Computed values

DFT (PBEsol) predicts that rhombohedral InAlPSb (space group R3m, no. 160) has a conventional cell volume (hexagonal axes) of 324.1 Å³ and a number of formula units Z of 3.
DFT-LDA predicts that tetragonal Ga4P2AsSb (space group P-42m, no. 111) has a volume of the unit cell of 176.6 Å³, a number of formula units Z of 1 and a volume per atom of 22.08 Å³.
DFT (r2SCAN) gives tetragonal Cs2RbAgF4 (space group I4/mmm, no. 139) a cell volume V of 370.2 Å³ and a number of atoms in the cell of 16.
DFT (r2SCAN) gives triclinic La7LuInAl7O24 (space group P1, no. 1) a conventional cell volume of 448.8 Å³, a number of formula units Z of 1 and a volume per atom of 11.22 Å³.
DFT (r2SCAN) gives orthorhombic Zr4W4Al3Ga (space group Amm2, no. 38) a unit cell volume of 435.8 Å³ and a number of formula units Z of 2.
DFT (r2SCAN) gives La2YAlO (space group P4/mmm) a unit cell volume (5 atoms) of 120.8 Å³.
PET-OMat-S (machine-learned potential) predicts that rhombohedral Y4Cu2ZnGa (space group R-3m, no. 166) has a cell volume V (hexagonal axes) of 528.8 Å³, a number of atoms in the cell of 24 and a volume per atom of 22.03 Å³.
r2SCAN+rVV10 gives rhombohedral Cs3Er2Cl9 (space group R-3c, no. 167) a cell volume (hexagonal axes) of 2581 Å³ and a number of atoms in the cell of 84.
DFT (r2SCAN) predicts that hexagonal CaPt3Al2 (space group P6/mmm, no. 191) has a cell volume V of 105.7 Å³, a number of formula units Z of 1 and a volume per atom of 17.62 Å³.
r2SCAN+U+rVV10 gives monoclinic AgCoF5 (space group C2/c, no. 15) a unit cell volume of 369.9 Å³, a number of atoms in the cell of 28 and a volume per atom of 13.21 Å³.
DFT-LDA predicts that rhombohedral CsNa2Sb (space group R-3m, no. 166) (remark: doubtful: it relaxed to a cell whose proportions differ from the given one's by over 8%) has a conventional cell volume (hexagonal axes, Z = 3) of 402.9 Å³.
SevenNet-l3i5+D3(BJ) (machine-learned potential) gives triclinic Hg6S2Te3Se (space group P1, no. 1) a unit cell volume (Z = 1) of 369.7 Å³.
OFR2 gives orthorhombic ordered Sr2Sb0.5As0.5 (space group Cmcm, no. 63) a unit-cell volume of 822.7 Å³ and a number of atoms in the cell of 24.
DFT (PBEsol) predicts that triclinic CdSbAsO5 (space group P-1, no. 2) has a cell volume V of 227.9 Å³, a number of atoms in the cell of 16 and a volume per atom of 14.24 Å³.
DFT (PBEsol) gives tetragonal CuF2 (copper(II) fluoride) (space group I4/mmm, no. 139) (remark: not the ground state) a conventional cell volume of 61.15 Å³, a number of atoms in the cell of 6 and a volume per atom of 10.19 Å³.
PET-MAD-S 1.6 (machine-learned potential) predicts that zinc-blende NbN (space group F-43m) has a cell volume V of 107.5 Å³, a number of formula units Z of 4 and a volume per atom of 13.43 Å³.
DFT (PBEsol) predicts that orthorhombic Cu2HgSiTe4 (space group Fmm2, no. 42) has a unit cell volume of 876.0 Å³ and a number of atoms in the cell of 32.
DFT (PBE) predicts that Na2ZnVO4 (space group P-6m2) has a cell volume of 107.8 Å³ and a number of formula units Z of 1.
DFT-LDA predicts that β-gallium selenide (space group P63/mmc, no. 194) has a cell volume (8 atoms) of 191.1 Å³.
PET-OMat-S (machine-learned potential) predicts that tetragonal Li2PdI6 (space group I4/mmm, no. 139) has a unit cell volume of 654.4 Å³ and a number of atoms in the cell of 18.
r2SCANh predicts that triclinic PbLu15W7ReO48 (space group P1, no. 1) has a unit cell volume of 866.2 Å³ and a number of atoms in the cell of 72.
r2SCAN+D3(BJ) predicts that monoclinic AuNO2F6 (space group P2/m, no. 10) (remark: doubtful) has a volume of the conventional unit cell (10 atoms) of 129.2 Å³ and a volume per atom of 12.92 Å³.
DFT (r2SCAN) predicts that cubic LaCo4Sn12 (space group Im-3, no. 204) has a unit cell volume of 777.2 Å³, a number of atoms in the cell of 34 and a volume per atom of 22.86 Å³.
PET-OMAD-S (machine-learned potential) predicts that monoclinic Y4Au4SiGe3 (space group Cm, no. 8) has a unit cell volume (24 atoms) of 482.6 Å³ and a volume per atom of 20.11 Å³.